r²SCAN predicts that Ta3Ru2Pt in Pmma has a mean Bader charge (Ta) of 1.24 e, a mean Bader charge (Ru) of -1.11 e and a mean Bader charge (Pt) of -1.50 e.

r²SCAN+rVV10 predicts that BaSbSe3 in P21/c has a mean Bader charge (Ba) of 1.48 e, a mean Bader charge (Sb) of 0.99 e and a mean Bader charge (Se) of -0.82 e.

r²SCAN predicts that Y2Ni2SiC in Immm has a mean Bader charge (Y) of 1.72 e, a mean Bader charge (Ni) of -0.67 e, a mean Bader charge (Si) of -0.46 e and a mean Bader charge (C) of -1.63 e.

r²SCAN gives Ac2RhSi3 in Fmmm a mean Bader charge (Ac) of 1.67 e, a mean Bader charge (Rh) of -1.26 e and a mean Bader charge (Si) of -0.69 e.

r²SCAN+U+rVV10 predicts that AgVCl5 in C2/c has a mean Bader charge (Ag) of 0.55 e, a mean Bader charge (V) of 1.86 e and a mean Bader charge (Cl) of -0.48 e.

r²SCAN predicts that Ta2FePt6 in C2/m has a mean Bader charge (Ta) of 1.71 e, a mean Bader charge (Fe) of 0.47 e and a mean Bader charge (Pt) of -0.65 e.

r²SCAN gives La6RuRh2Ir in R3 a mean Bader charge (La) of 1.16 e, a mean Bader charge (Ru) of -1.73 e, a mean Bader charge (Rh) of -1.65 e and a mean Bader charge (Ir) of -1.90 e.

r²SCAN gives Mg4Ni2Sn5 in P2/m a mean Bader charge (Mg) of 1.56 e, a mean Bader charge (Ni) of -1.45 e and a mean Bader charge (Sn) of -0.67 e.